LaPtI in P3̄m1, No. 164 by HSE06+D3 -> lowest optical phonon at the zone centre (negative if imaginary) 43.08 cm⁻¹
Ta₆ON₅ in I4/mmm, No. 139 by PBEsol -> lowest optical phonon at the zone centre (negative if imaginary) -74.84 cm⁻¹
chalcopyrite AgAlSe2 in I-42d by r2SCAN -> lowest optical phonon at the zone centre (negative if imaginary) 27.74 cm⁻¹, lattice thermal conductivity along the c axis at 300 K 0.813 W/(m K)
Ga2AlIn2As5 in R3m, on the lattice of Ga2AlIn2Sb5 by PET-OMat-S (machine-learned potential) -> lowest optical phonon at the zone centre (negative if imaginary) 36.48 cm⁻¹
3R-AgAlO₂ by SG4 -> lowest optical phonon at the zone centre (negative if imaginary) 96.12 cm⁻¹, mean electronic relative permittivity 5.993, long-wavelength refractive index (mean over directions) 2.448, birefringence (extraordinary less ordinary index) -0.170
Co2Al2Si in P-3m1 by PBEsol -> lowest optical phonon at the zone centre (negative if imaginary) 229.4 cm⁻¹
ordered In₀.₇₅Ga₀.₂₅As in P3m1, No. 156 by PBEsol -> lowest optical phonon at the zone centre (negative if imaginary) 35.12 cm⁻¹, mean lattice thermal conductivity at 300 K 13.46 W/(m K), lattice thermal conductivity across the c axis at 300 K 13.67 W/(m K), lattice thermal conductivity along the c axis at 300 K 13.02 W/(m K), mean lattice thermal conductivity at 300 K with a single isotope of each element 13.50 W/(m K) [experimental value: In0.75Ga0.25As (alloy, F-43m): thermal conductivity = 0.08 W/(cm K) (polycrystal, 300 K)]
GeSnSSe in R-3m by r2SCAN -> lowest optical phonon at the zone centre (negative if imaginary) -108.0 cm⁻¹
HfCu₂ in P6/mmm, No. 191 by r2SCAN (remark: doubtful) -> lowest optical phonon at the zone centre (negative if imaginary) 118.2 cm⁻¹
MgNbOsGa in F4̄3m, No. 216 by HSE06 -> lowest optical phonon at the zone centre (negative if imaginary) 165.3 cm⁻¹
PSeCl in P3m1, No. 156, keeping the AsSeCl lattice by r2SCAN+D3(BJ) -> lowest optical phonon at the zone centre (negative if imaginary) -26.23 cm⁻¹
ordered In₀.₂₅Al₀.₇₅N in P3m1, No. 156, +2% axial strain in the [0001] direction by PBEsol -> lowest optical phonon at the zone centre (negative if imaginary) 94.12 cm⁻¹, mean lattice thermal conductivity at 300 K 88.00 W/(m K), lattice thermal conductivity across the c axis at 300 K 111.7 W/(m K), lattice thermal conductivity along the c axis at 300 K 40.50 W/(m K), mean lattice thermal conductivity at 300 K with a single isotope of each element 88.46 W/(m K)
Ti2WIn in P4/mmm, +3% uniaxial strain along [110], other dimensions held by PBEsol -> lowest optical phonon at the zone centre (negative if imaginary) 111.1 cm⁻¹
Sr₂FeO₃ in Immm, No. 71 by HSE06 (remark: doubtful) -> lowest optical phonon at the zone centre (negative if imaginary) 103.9 cm⁻¹
MnPtCu₂ in I4/mmm, No. 139, +3% axial strain in the [110] direction by PBEsol -> lowest optical phonon at the zone centre (negative if imaginary) 155.3 cm⁻¹
hcp Ag in P6₃/mmc, No. 194, (112̄0)-plane biaxial strain: +2% by LDA -> lowest optical phonon at the zone centre (negative if imaginary) 59.95 cm⁻¹